ZrHfFe2Mn2Si4 (space group No. 21) was studied in r²SCAN+rVV10 (remark: another spin order may be lower), where its net moment m per formula unit equals 9.66 μ_B.
Within DFT-PBEsol, B20 MnSi is found to have a magnetic moment of 1.01 μB/formula unit.
ScNa2RbF6 (space group No. 159) was studied in DFT-r2SCAN, where its net moment equals 0.00 μB/formula unit.
FeLa2O4 (space group No. 139) was studied in DFT-PBEsol (remark: other calculations of this phase find no net moment), where its total spin moment equals 2.86 μB per formula unit.
Within DFT-r2SCAN, Rh2PrSi2 (space group No. 139) (remark: 4f moments left out) is found to have a net moment of 0.00 μB/formula unit.
Zn3HgSe3S (space group No. 8) was studied in r²SCAN+rVV10, where its magnetic moment equals 0.00 μB per formula unit.
Within DFT-r2SCAN, Sc4As3S (space group Cmmm) is found to have a total magnetic moment of 0.00 μB per formula unit.
Within DFT-r2SCAN, CuPt2Ni9 (space group No. 123) is found to have a total magnetic moment of 7.41 μB per formula unit.
Within DFT-r2SCAN, Mg2CaTe3 (space group No. 36) is found to have a net magnetic moment of 0.00 μB/formula unit.
Mo8Ba8O23 (space group No. 123) was studied in DFT-r2SCAN (remark: the magnetic order is undecided), where its magnetic moment per formula unit equals 0.00 μB.
CdCuLiSiSe4 (space group No. 14) was studied in r²SCAN+rVV10, where its total magnetization equals 0.00 μB per formula unit.
PbGe2O6 (space group No. 162) was studied in r²SCAN+rVV10, where its total magnetic moment equals 0.00 μB/formula unit.
Zn3La2P4 (space group No. 194) was studied in r²SCAN+rVV10, where its magnetic moment equals 0.00 μB/formula unit.
Within DFT-r2SCAN, ZnCd3O4 (space group No. 166) is found to have a net moment m per formula unit of 0.00 μ_B.
Within DFT-PBEsol, AlNi2Ru (space group No. 225) (remark: another spin order may be lower) is found to have a total spin moment per formula unit of 1.09 μB.
Within rSCAN, L10 PtCo (space group No. 123) is found to have a magnetic moment of 2.44 μB/formula unit.
cinnabar-type HgO (space group P3121) was studied in rev-vdW-DF2, where its total magnetization equals 0.00 μB per formula unit.
MnCuRb2Cl6 (space group No. 164) was studied in DFT-PBEsol (remark: another spin order may be lower), where its total magnetic moment per formula unit equals 4.0 μB.
Hf2NbTiCr2N6 (space group No. 5) was studied in DFT-PBEsol (remark: another spin order may be lower), where its total magnetic moment per formula unit equals 3.90 μB.
Within DFT-r2SCAN, MgGd2Ge2 (space group No. 127) is found to have a total magnetic moment per formula unit of 0.00 μB.
AuFeCaP (space group No. 129) was studied in DFT-r2SCAN, where its magnetic moment equals 0.00 μB per formula unit.
Pb3SI3Br (space group No. 11) was studied in r²SCAN+rVV10, where its net moment per formula unit equals 0.00 μB.
Within LDA+U, CrBa2O4 (space group No. 139) (remark: another spin order may be lower) is found to have a net magnetic moment of 2.00 μB/formula unit.
Within DFT-PBEsol, CdCo4O5 (space group I-4m2) (remark: another spin order may be lower) is found to have a magnetic moment per formula unit of 10.57 μB.
Within HSE06+D3, MgAl2Te4 (space group R-3m) is found to have a net magnetic moment of 0.00 μB per formula unit.
Within DFT-r2SCAN, Ni2CrVSi2 (space group No. 11) is found to have a magnetic moment of 0.00 μB per formula unit.
SnZnCa (space group No. 186) was studied in DFT-r2SCAN, where its net magnetic moment equals 0.00 μB/formula unit.
Within DFT-r2SCAN, Na2GeWO6 (space group No. 148) is found to have a net magnetic moment of 0.00 μB per formula unit.
Li2Pd3Cu (space group P-3m1) was studied in DFT-r2SCAN, where its total magnetization equals 0.00 μB per formula unit.
Within r²SCANh, TiBeO3 (space group No. 148) is found to have a magnetic moment of 0.00 μB per formula unit.
Within DFT-PBEsol, Mn5Cs2O9 (space group No. 164) is found to have a net moment per formula unit of 0.00 μB.
YSrCsCl6 (space group No. 149) was studied in DFT-PBE, where its magnetic moment equals 0.00 μB/formula unit.